First-principles data

## a-NiFeCu (atomic ratio Ni:Fe:Cu = 60:34:6)
r²SCAN results
remark: a learned potential made the glass; some cells are partly ordered; this method failed its lab check
lattice thermal conductivity κ_L at room temperature: 1 W/mK